Within r2SCAN, Ba4ZnNb3O12 (Im-3m) is found to have a volume-normalized absorption cross section of a small nanosphere in water (400–700 nm) of 0.41 μm²/μm³ and a volume-normalized absorption cross section of a small nanosphere in water (700–1350 nm) of 2.5 μm²/μm³.

Within r²SCAN+U, zinc manganese oxide (ZnMnO2) (Pna21, No. 33) is found to have a 3d orbital population per Zn atom (occupied states) of 9.9, a VBM-referenced center of mass of the occupied Zn 3d partial DOS of -5.01 eV, a 3d orbital population per Mn atom (occupied states) of 5.2, a VBM-referenced center of mass of the occupied Mn 3d partial DOS of -2.04 eV, a 2p orbital population per O atom (occupied states) of 5.3 and a VBM-referenced center of mass of the occupied O 2p partial DOS of -3.41 eV.

Within r2SCAN, the Nb-Cr-In compound Nb3Cr2In (P-1, No. 2) is found to have a ΔEf of 0.02 eV/atom.

The (001) surface of Ni2GaO4 (Pmma) was studied in r2SCAN (remark: may be polar), where its E_surf equals 1.21 J m⁻².

mercury thorium telluride (HgThTe2) (Fm-3m, No. 225) was studied in HSE06, where its theoretical smallest direct band-gap energy Eg,dir equals 0.67 eV.

Within r2SCAN, cadmium zinc oxide (Cd3ZnO4) (P-43m, No. 215) is found to have an average volume per atom of 15.0 Å^3/atom.

KGeF3 (P21/m, No. 11) was studied in r2SCAN, where its average volume per atom equals 18.4 Å^3/atom.

Rb2K5O2Br3 (I4/mmm, No. 139) was studied in r²SCAN+rVV10, where its theoretical band gap equals 1.25 eV.

rubidium platinum oxide (Rb2PtO2) (I4/mmm, No. 139) was studied in r2SCAN, where its ΔE_hull equals 0.0 meV atom⁻¹, its cohesive energy of the solid equals 3.74 eV/atom, its ρ equals 5.50 g/cm^3 and its E_form (SOC) equals -1.153 eV/atom.

Within HSE06, potassium lithium mercury fluoride (K3Li2HgF9) (P-3m1, No. 164) is found to have a highest Hg on-site moment magnitude within atom-centered spheres of 0.58 μB and a highest F on-site moment magnitude within atom-centered spheres of 0.24 μB.

A Sn substitutional (Sn_Ge) in Ge (optimal growth conditions for forming the defect) was studied in r²SCAN with HSE06 band edges, where its energy of defect formation with the Fermi level at the gap centre equals 0.33 eV.

Mg2GeO4 (Fd-3m, No. 227) (temperature: 300, mass of: Mg, mass: 58.7) was studied in Boltzmann equation in PET-OMat, on a structure that the potential relaxed and DFT didn't, with Mg's mass set to 58.7, where its MLIP-BTE ⟨κl⟩ at room temperature with one element assigned a different mass equals 24.31 W/(m K), its phonon thermal conductivity κph in the best heat-conducting direction at room temperature with the mass of one atomic species altered (Boltzmann transport, machine learning interatomic potential) equals 24.31 W/(m K), its lattice thermal conductivity along the least conductive direction at room temperature (BTE, machine-learned potential, atomic mass of one element changed) equals 24.31 W/(m K), its ratio of κph along the most conductive direction to that along the least conductive at room temperature with one element assigned a different mass (Boltzmann transport, ML force field) equals 1.00, its average κL at room temperature without isotope scattering (MLIP, BTE, one element's mass altered) equals 25.36 W/(m K) and its phonon ⟨Γ/ω⟩ at room temperature (MLIP, BTE, modified mass for one element) equals 1.30 %.

Within r²SCAN+U, barium lanthanum molybdenum oxide (Ba2LaMoO6) (P21/c, No. 14) is found to have a magnetic ordering (Curie) temperature of 11 K, a mean-field critical temperature of 17 K, a Weiss constant θ of 17 K, an energy width of the spin-wave spectrum of 22 meV, a magnon stiffness constant D of 33 meV Å² and an exchange stiffness constant of 0.08 pJ/m.

the Y-Pt-Pd compound YPt2Pd (P4/mmm, No. 123) was studied in LDA, where its density of states within about 0.2 eV of the Fermi energy equals 0.724 states/eV per atom and its ⟨vF⟩ equals 3.817 10⁵ m/s.

CsRb2RuCl6 (R-3m) was studied in r²SCAN+rVV10, where its ΔE_hull equals 63 meV atom⁻¹, its cohesive energy of the solid equals 3.41 eV/atom and its ρ equals 2.94 g/cm^3.

the W-Cu compound WCu4 (I4/m, No. 87) was studied in PBEsol, where its frequency of the lowest Γ-point optical mode (negative values denote imaginary frequencies) equals 135.3 cm^-1, its ab-plane electron-phonon resistivity at room temperature equals 36.81 μΩ·cm, its ρc (phonon-limited, 300 K) equals 35.60 μΩ·cm, its λ equals 0.322 and its mean free path of electrons at room temperature equals 3.871 nm.

the Ta-Pd compound Ta2Pd (I4/mcm, No. 140) was studied in SOGGA, where its theoretical band gap equals 0.00 eV.

WO3 (Cmcm) was studied in r²SCAN + spin-orbit coupling, where its S_undoped(900 K) equals -592 uV/K.

palladium aluminum selenide (Pd8Al2Se) (C2/m, No. 12) was studied in r2SCAN, where its imaginary part of the dielectric constant due to interband transitions at 3 eV equals 12 and its imaginary part of the dielectric constant due to interband transitions at 5 eV equals 5.6.

yttrium scandium oxide (Y3ScO6) (R-3, No. 148) was studied in r2SCAN, where its band gap pressure coefficient equals 33.0 meV/GPa, its theoretical hydrostatic deformation potential of the gap (dE_g/dlnV) equals -5.13 eV, its theoretical slope of the minimum direct gap vs. ln(V/V0) equals -5.13 eV and its bulk modulus (K) equals 155 GPa.

A neutral Cu vacancy in Cu3SbSe4 (P-43m) (32-atom cell) was studied in HSE06, where its density of states within about 0.4 eV of the Fermi energy equals 0.308 states/eV per atom.

Within optB88-vdW, Cs2K2ZnBi2 (R-3m) is found to have a ΔEf of -0.48 eV/atom.

R-3m Ba3V2O8(01-12) on Pnma SrZrO3(001) was studied in r²SCAN+rVV10 with HSE06 band edges, where its hole barrier from the film into the substrate equals -0.43 eV and its electron barrier from the substrate into the film equals -0.39 eV.

The Mg interstitial (Mg_i) in Al40O60 glass (site-to-site average) was studied in HSE06 (remark: this method failed its lab check; a learned potential made the glass), where its effective on-site correlation energy U at charge +1 equals -0.63 eV.

Within HSE06, Cu2ZnSiSe2S2 (Pc, No. 7) is found to have a theoretical band gap of 2.59 eV.

lithium tantalum chloride (LiTaCl6) (P-31m, No. 162) was studied in r²SCAN+rVV10, where its ΔE_hull equals 37 meV atom⁻¹, its cohesive energy of the solid equals 3.97 eV/atom, its ρ equals 3.32 g/cm^3 and its E_form (SOC) equals -1.742 eV/atom.

Within r²SCAN with HSE06 band edges, a Si vacancy (V_Si) in SiC (P3m1, No. 156) (1b site (1/3, 2/3, 0.2), under the growth conditions most favorable for the defect) is found to have a defect formation energy at the valence band maximum (q = +2) of 3.21 eV, a defect formation energy at the valence band maximum (q = +1) of 4.58 eV, a defect formation energy at the valence band maximum (q = -1) of 8.31 eV, a defect formation energy at the valence band maximum (q = -2) of 10.83 eV and a defect formation energy at the valence band maximum (q = -3) of 13.79 eV.

Within r²SCAN with HSE06 band edges, a Na substitutional on Sr (Na_Sr) in Sr(OH)2 (Pnma, No. 62) (optimal growth conditions for forming the defect) (remark: further charges may be stable) is found to have a defect formation energy at the valence band maximum (q = 0) of 1.55 eV and a defect formation energy at the valence band maximum (q = -1) of 3.31 eV.

Y2SnSi (P21/m) was studied in r2SCAN, where its R at λ = 450 nm equals 45 %, its R at λ = 550 nm equals 44 %, its R at λ = 633 nm equals 41 % and its R at λ = 650 nm equals 41 %.

the Sc-Ru-Cu compound ScRuCu2 (P4/mmm, No. 123) was studied in r2SCAN, where its Fermi-level density of states equals 0.51 per eV per atom.

LaYZr2O7 (Imma) was studied in r²SCAN + spin-orbit coupling, where its SO split-off energy equals 0.076 eV, its energy separation of the spin-split valence bands equals 0.00 meV, its k-linear spin-splitting coefficient of the valence band equals 0.00 eV Å, its conduction-band spin splitting Δc equals 0.00 meV and its SOC-induced spin-splitting parameter α (conduction band) equals 0.00 eV Å.

Within RPBE, chalcopyrite ZnGeP2 (I-42d, No. 122) is found to have a second-order elastic constant C33 of 112 GPa, a second-order elastic constant C44 of 60.2 GPa and a second-order elastic constant C66 of 58.8 GPa.